Simulation summary

With r2SCAN, we obtain for tetragonal La$_{2}$AgCu in P4/mmm, no. 123 a cell volume V of 103.6 Å³, a number of atoms in the cell of 4 and a volume per atom of 25.89 Å³. Calculations on half-Heusler TiNiSn with AM05 yield a unit cell volume (Z = 4) of 201.5 Å³. Calculations on cubic SiCF$_{8}$ in P$\bar{4}$3m, no. 215 with rev-vdW-DF2 yield a unit cell volume of 161.7 Å³, a number of formula units Z of 1 and a volume per atom of 16.17 Å³. With PBEsol, we obtain for ZrGeO4 in Cmmm a cell volume of 133.6 Å³ and a number of formula units Z of 2. With PBEsol, we obtain for wurtzite InN in P63mc a volume of the conventional unit cell (Z = 2) of 61.59 Å³ and a volume per atom of 15.40 Å³. With r2SCAN, we obtain for PbCd3Se4 in I-42m a cell volume V (16 atoms) of 502.7 Å³ and a volume per atom of 31.42 Å³. Calculations on monoclinic Ag$_{2}$ZnTiSe$_{4}$ in C2, no. 5 with HSE06 yield a cell volume (16 atoms) of 405.5 Å³ and a volume per atom of 25.34 Å³. With r2SCAN, we obtain for monoclinic BaBi$_{2}$S$_{6}$ in C2/m, no. 12 a volume of the conventional unit cell of 543.3 Å³, a number of formula units Z of 2 and a volume per atom of 30.18 Å³. Calculations on orthorhombic TiV$_{6}$Ga in Amm2, no. 38 with PET-OMat-S (machine-learned potential) yield a unit cell volume of 224.7 Å³ and a number of atoms in the cell of 16. Calculations on monoclinic Li$_{6}$YLuAs$_{4}$ in C2/m, no. 12 with PET-OMAD-S (machine-learned potential) yield a cell volume (Z = 2) of 404.4 Å³. Calculations on rutile TiO$_{2}$ in P4$_{2}$/mnm, no. 136 with LDA yield a volume of the conventional unit cell of 60.35 Å³ and a number of atoms in the cell of 6. With SevenNet-l3i5+D3(BJ) (machine-learned potential), we obtain for tetragonal Sr$_{2}$HfZrO$_{6}$ in I4/m, no. 87 a cell volume of 278.0 Å³ and a number of formula units Z of 2. With PBEsol, we obtain for rhombohedral Hf$_{2}$PtNiGe$_{2}$ in R3m, no. 160 a unit cell volume (hexagonal axes, 18 atoms) of 318.0 Å³. With PET-MAD-S 1.6 (machine-learned potential), we obtain for trigonal Ra$_{2}$SrPo$_{3}$ in P$\bar{3}$m1, no. 164 a unit cell volume of 276.1 Å³, a number of formula units Z of 1 and a volume per atom of 46.02 Å³. Calculations on trigonal Rb$_{2}$PtC$_{2}$ in P$\bar{3}$m1, no. 164 with WC yield a cell volume of 127.6 Å³ and a number of atoms in the cell of 5. Calculations on orthorhombic Ca$_{8}$Zn$_{6}$CdIn in Cmmm, no. 65 with PET-MAD-S 1.6 (machine-learned potential) yield a volume of the conventional unit cell of 813.6 Å³ and a number of atoms in the cell of 32. Calculations on Ge5SSe4 in Immm with r2SCAN yield a volume of the conventional unit cell of 432.8 Å³, a number of formula units Z of 2 and a volume per atom of 21.64 Å³. Calculations on Na3Li3Sc2F12 in Ia-3d with r2SCAN yield a cell volume of 1946 Å³, a number of atoms in the cell of 160 and a volume per atom of 12.16 Å³. Calculations on MgAl3Te4I in P-3m1 with r2SCAN+rVV10 yield a unit cell volume (Z = 2) of 570.2 Å³. Calculations on CaSb2 in P21/m with PET-OMat-S (machine-learned potential) yield a cell volume of 174.4 Å³ and a number of formula units Z of 2. Calculations on trigonal In$_{2}$Ga$_{2}$Sb$_{3}$As in P3m1, no. 156 with LDA yield a unit cell volume of 234.6 Å³ and a number of atoms in the cell of 8. With GFN1-xTB (tight binding), we obtain for cubic Si$_{7}$Ge in P$\bar{4}$3m, no. 215 a unit-cell volume of 178.3 Å³ and a number of formula units Z of 1. Calculations on monoclinic WO$_{2}$ in P2$_{1}$/c, no. 14 with PBE yield a volume of the unit cell (Z = 4) of 122.3 Å³ and a volume per atom of 10.19 Å³. Calculations on monoclinic Tl$_{2}$Hg$_{3}$Te$_{4}$ in C2/c, no. 15 with r2SCAN yield a unit cell volume (Z = 4) of 1225 Å³.